Calculated properties

compound; space group; case; method; remark; result
Ta3NbPt; Cm, No. 8; -; PET-OMat-S (machine-learned potential); -; bulk modulus 198 GPa
AgTa2Te4; Pm, No. 6; -; r2SCAN+rVV10; -; theoretical band gap with spin-orbit coupling 0.00 eV
TlTaBr6; C2/c; -; r2SCAN+rVV10; -; distance to the next valence band 0.10 eV
CuBe3AlO5; R3m; -; r²SCAN; -; volume 8 Å³ per atom
KSrBiI6; P312, No. 149; in the KCaBiI6 lattice; r²SCAN; without LO-TO splitting; highest zone-center phonon 142 cm⁻¹
Cu6TiMoSe8; P-42m, No. 111; -; HSE06; -; theoretical band gap 0.3 eV
La2WO6; P212121, No. 19; temperature: 600 K; r²SCAN; -; "lattice thermal conductivity 1.5 W/(m K); isotopically pure lattice thermal conductivity 1.5 W/(m K); lattice thermal conductivity in 100 nm grains 1.3 W/(m K); lattice thermal diffusivity 0.57 mm²/s; isochoric heat capacity 2.61 MJ/(m³ K); heat capacity weighted anharmonic linewidth percent of frequency 6.1"
Sc2FeAu; P4/mmm; -; r²SCAN; -; "interband ε2 (0.5 eV) 18; interband ε2 (0.75 eV) 10; interband ε2 (1 eV) 14; interband ε2 (1.25 eV) 15; interband ε2 (1.5 eV) 16; interband ε2 (2 eV) 13"
Mg2Ga2S5; P-3m1, No. 164; mobile holes (h⁺); HSE06 + spin-orbit coupling; -; "Seebeck coefficient at 600 K (doping 1e+18 per cm³) 706 μV/K; Seebeck coefficient at 600 K (doping 1e+19 per cm³) 508 μV/K; Seebeck coefficient at 600 K (doping 1e+20 per cm³) 310 μV/K; Seebeck coefficient at 600 K (doping 1e+21 per cm³) 110 μV/K"
YNi4In3O14; R-3m; temperature: 300; Boltzmann equation in r2SCAN+U; -; "mean lattice thermal conductivity in r2SCAN+U at 300 K 4.82 W/(m K); lattice thermal conductivity in its worst direction at 300 K by the Boltzmann equation in r2SCAN+U 4.66 W/(m K); ratio of the best direction's lattice thermal conductivity to the worst's at 300 K by the Boltzmann equation in r2SCAN+U 1.10; mean width of the phonons, as a share of their frequency, in r2SCAN+U at 300 K 2.2 %; share of the lattice thermal conductivity that is tunnelling between modes at 300 K by the Boltzmann equation in r2SCAN+U 13.36 %"
Ba4Si2Te5Se3; P1, No. 1; -; HSE06; -; "electronic permittivity 5.85; refractive index 2.42; birefringence 0.074; reflectance below the gap 0.172; electronic polarisability 70.7 Å³ per formula unit"
amorphous Al52Zr20Si19Mg9 oxide; -; -; r2SCAN+rVV10; "a learned potential made the glass; this method failed its lab check; its conductivities tend to be low"; "Allen-Feldman thermal conductivity at 300 K 1.09 W/(m K); thermal diffusivity at 300 K 0.470 mm²/s"
FeAlF5; Immm; (011) surface, ending in F over Fe, from the bulk band edges; r2SCAN+U; -; surface ionization energy 5.7 eV
LaRuIn2; Cmcm, No. 63; -; r²SCAN; -; "elastic constant (C11) 123 GPa; elastic constant (C12) 36.8 GPa; elastic constant (C13) 83.8 GPa; elastic constant (C22) 130 GPa; elastic constant (C23) 56.0 GPa; elastic constant (C33) 84.3 GPa"
4H-SiC; P63mc, No. 186; vacant C site adjacent to Ga on the Si site; HSE06; shallow levels aren't counted; "highest stable charge 1 e; lowest stable charge -1 e"
I41/amd ThSiO4(100) on I-42d CuGaS2(101); -; -; r2SCAN+rVV10; -; "work of separation 0.62 J/m²; shortest distance across 1.88 Å; interface dipole -0.89 eV"